{"formula": "ScNiIrSi2", "sg": "I-4m2", "xc": "r2SCAN", "states at the Fermi level [per eV per atom]": 0.45}
{"formula": "WRu6Al5", "sg": "Cmmm", "xc": "r2SCAN", "states at the Fermi level [per eV per atom]": 0.52}
{"formula": "MnPtCuGa", "sg": "F-43m", "xc": "r2SCAN", "states at the Fermi level [per eV per atom]": 0.32}
{"formula": "SrMg9Pd3", "sg": "C2/m", "xc": "r2SCAN", "states at the Fermi level [per eV per atom]": 0.42}
{"formula": "Mo₂TiSe₄S₂", "sg": "P3m1", "xc": "r2SCAN+rVV10", "states at the Fermi level [per eV per atom]": 0.19}
{"formula": "AlPt₅Nb", "sg": "P4/mmm", "xc": "r2SCAN", "states at the Fermi level [per eV per atom]": 0.22}
{"formula": "BiLa₇Br₁₂", "sg": "R3̄m", "xc": "r2SCAN+rVV10", "states at the Fermi level [per eV per atom]": 0.25}
{"formula": "Ti₃HfCN₃", "sg": "Pm3̄m", "xc": "r2SCAN", "states at the Fermi level [per eV per atom]": 0.36}